When orthorhombic calcium lanthanum silicide (CaLaSi2) (Pmc21) is calculated with DFT (r2SCAN), the energy above the ground-state hull is 37 meV/atom, the E_coh is 4.53 eV atom⁻¹, the Fermi-level density of states is 0.58 per eV per atom, the γ_bare is 5.48 mJ/(mol K²) and the mass per unit volume is 3.94 g/cm^3.